First-principles data

Formula; Method; Calculated energy band gap [eV]
K2PtCl6-type Cl6Cs2Tc; HSE06; 3.26